[r²SCAN+rVV10] Al₂SiTe (I-42d): net magnetization = 0.0 μB per atom
[r2SCAN meta-GGA] MnCoPd₂Ni₈ (P-1), +2.4% equibiaxial strain in (001), other strain components zero (remark: doubtful: the cells may be in different spin or electronic states, so their differences needn't come from the stated change): net magnetization = 1.0 μB per atom
[r2SCAN meta-GGA] IrAl₃ (P6₃/mmc): net magnetization = 0.0 μB per atom
[DFT (PBEsol)] NbCo₈ (I4/mmm): net magnetization = 1.1 μB per atom
[r²SCAN+rVV10] GaO(NH₂) (P2): net magnetization = 0.0 μB per atom
[r2SCAN meta-GGA] Rb₂AsF₆ (Fm-3m): net magnetization = 0.0 μB per atom
[r²SCAN+U] Rb₄AgCu₃F₁₂ (I4/mmm): net magnetization = 0.0 μB per atom
[r²SCANh] Zn₃SeS₂ (Cc): net magnetization = 0.0 μB per atom
[r²SCAN+rVV10] Gd₄Te₃Se₄ (C2/m): net magnetization = 0.0 μB per atom
[r2SCAN meta-GGA] Ti7Si (Im-3m) (remark: the magnetic order is undecided): net magnetization = 0.9 μB per atom
[r2SCAN meta-GGA] MnAgAl₂ (P4/mmm): net magnetization = 0.0 μB per atom
[r²SCAN+U] Tl₂PuCl₆ (C2/m): net magnetization = 0.4 μB per atom
[r2SCAN meta-GGA] Sr11Ru10O33 (P-1): net magnetization = 0.0 μB per atom
[r²SCAN+rVV10] KDyCdTe₃ (Cmcm) (remark: 4f moments left out): net magnetization = 0.0 μB per atom
[r²SCAN+U] AcMnAsO6 (P312): net magnetization = 0.0 μB per atom
[r²SCAN+rVV10] ThMnPo₃ (Cmcm): net magnetization = 0.0 μB per atom
[r2SCAN meta-GGA] Cr2Ga (I4/mmm): net magnetization = 0.0 μB per atom
[GAM] HfZr₂VN₄ (Pmmm): net magnetization = 0.3 μB per atom
[vdW-DF] ZrVS₃Se (Pm), uniaxial [010] strain of +1.5%: net magnetization = 0.2 μB per atom
[r2SCAN meta-GGA] Ni₅O₈ (C2/m) (remark: not the ground state): net magnetization = 0.3 μB per atom
[HSE06 hybrid DFT] Fe₉Al₂Si (P-3m1): net magnetization = 2.1 μB per atom
[r2SCAN meta-GGA] LaCuTa2O7Cl (P4/mmm): net magnetization = 0.0 μB per atom
[HSE06 hybrid DFT] K₂PuCl₆ (C2/m): net magnetization = 0.4 μB per atom
[HSE06 hybrid DFT] schiavinatoite (NbBO₄): net magnetization = 0.0 μB per atom